SOGGA gives ZrCo₂Sb₂ (I4/mmm) a lowest optical phonon at the zone centre (negative if imaginary) of 80.48 cm⁻¹.
PBEsol predicts that Mg₂CdZnTe₄ (P4̄2m) has a lowest optical phonon at the zone centre (negative if imaginary) of 40.09 cm⁻¹, a mean electronic relative permittivity of 7.067, a long-wavelength refractive index (mean over directions) of 2.658 and a birefringence (extraordinary less ordinary index) of -0.032.
r2SCAN predicts that Fe7Ga (I4/mmm) (-1.5% biaxial strain in the (110) plane) has a lowest optical phonon at the zone centre (negative if imaginary) of 144.9 cm⁻¹.
r2SCAN gives InAlGe₂ (P4/mmm) a lowest optical phonon at the zone centre (negative if imaginary) of 36.80 cm⁻¹.